{"formula": "cadmium arsenide (CdAs)", "sg": "No. 61", "xc": "PET-OMAD-S (machine-learned potential)", "conventional cell volume [Å³]": 372.9, "number of formula units Z": 8}
{"formula": "Sb", "sg": "R-3m", "xc": "HSE06+D3(BJ)", "conventional cell volume (hexagonal axes) [Å³]": 354.2, "number of atoms in the cell": 12}
{"formula": "hexagonal WC", "sg": "P-6m2", "xc": "r2SCANh", "conventional cell volume [Å³]": 20.68, "number of atoms in the cell": 2}
{"formula": "K2NiF4-type Ca2SiO4", "sg": "I4/mmm", "xc": "HSE06 hybrid DFT", "conventional cell volume [Å³]": 147.8, "number of formula units Z": 2, "volume per atom [Å³]": 10.56}
{"formula": "zirconium(II) iodide", "sg": "No. 160", "xc": "r2SCAN+rVV10", "conventional cell volume (hexagonal axes) [Å³]": 278.0, "number of formula units Z": 3}
{"formula": "LiCaZn2", "sg": "F-43m", "xc": "RPBE", "conventional cell volume [Å³]": 303.3, "number of atoms in the cell": 16}
{"formula": "Cs4AuBr2Cl", "sg": "No. 10", "xc": "r2SCAN meta-GGA", "conventional cell volume [Å³]": 377.6, "number of formula units Z": 1}
{"formula": "MoNbS2Se2", "sg": "Amm2", "xc": "GFN1-xTB (tight binding)", "remark": "doubtful: it relaxed to a cell whose proportions differ from the given one's by over 8%", "conventional cell volume [Å³]": 211.4, "number of atoms in the cell": 12, "volume per atom [Å³]": 17.62}